First-principles data

formula; symmetry; method; remark; energy released on reaction with solid magnesium [eV per Mg atom]
ScB3; Pmma; DFT-r2SCAN; the crystal is unstable; 2.12